Simulation summary

crystal; space group; theory; remark; result
GaAlSb2; R3m; PBE+D3(BJ); -; "cell volume V (hexagonal axes) 350.3 Å³; number of atoms in the cell 12"
Zr2Ge2SeO; P4mm; r2SCAN; -; unit cell volume (6 atoms) 103.0 Å³
K3BiMn2O6; Fddd; PBE+U; -; cell volume V (96 atoms) 1442 Å³
Cs2NiCl5; P4/mmm; r2SCAN; -; unit cell volume (Z = 1) 260.0 Å³
Cd3PtS4; P-43m; r2SCAN+rVV10; -; unit cell volume (8 atoms) 190.2 Å³
LaOBiS2; P4/nmm; LDA; -; unit cell volume (Z = 2) 219.2 Å³
Ni7PdSi8; P-1; r2SCAN; -; "conventional cell volume 393.3 Å³; number of atoms in the cell 32"
TiMoN; I41md; PBEsol; -; "volume of the unit cell 141.8 Å³; number of atoms in the cell 12; volume per atom 11.82 Å³"
GaInN2; R-3m; LDA; -; "conventional cell volume (hexagonal axes) 130.0 Å³; number of formula units Z 3"
simple cubic Sn; -; PET-OMAD-S (machine-learned potential); -; "unit cell volume (1 atom) 27.82 Å³; volume per atom 27.82 Å³"
LuZrNS2; P21/c; HSE06; -; "unit cell volume 356.0 Å³; number of atoms in the cell 20"
U4ReOsAl6; P-3m1; mBEEF; doubtful; "volume of the conventional unit cell 210.4 Å³; number of atoms in the cell 12"
LiZn2GaO4; I-42m; r2SCAN; -; cell volume V (16 atoms) 180.3 Å³
Al2CF2; P3m1; r2SCAN+D4; -; "volume of the conventional unit cell (Z = 1) 53.10 Å³; volume per atom 10.62 Å³"
Pt2Co4NiAl7; Pm; PBEsol; -; conventional cell volume (14 atoms) 171.5 Å³
AgInGe2O6; R-3; PBEsol; -; "unit cell volume (hexagonal axes) 411.0 Å³; number of atoms in the cell 30"
Pt3Ge; C2/m; PBEsol; -; cell volume (Z = 4) 241.1 Å³
BaSr3Te2Br4; Pm; r2SCAN+D3(BJ); -; "unit cell volume 381.8 Å³; number of formula units Z 1; volume per atom 38.18 Å³"
zinc blende MgSe; -; PBEsol; -; "unit cell volume 209.2 Å³; number of formula units Z 4; volume per atom 26.15 Å³"
Co3Pt5; Pmm2; PBEsol; -; unit cell volume (Z = 1) 109.0 Å³
Cd3SeTe2; P-3m1; PBEsol; -; "unit-cell volume 152.8 Å³; number of formula units Z 1; volume per atom 25.46 Å³"
Ac2AlRhO6; Fm-3m; r2SCAN; -; cell volume V (40 atoms) 485.2 Å³
ZrGa8; I4/mmm; PBE; -; "unit cell volume (Z = 2) 329.2 Å³; volume per atom 18.29 Å³"
SnGe3Se4; P3m1; rVV10; -; cell volume (8 atoms) 225.2 Å³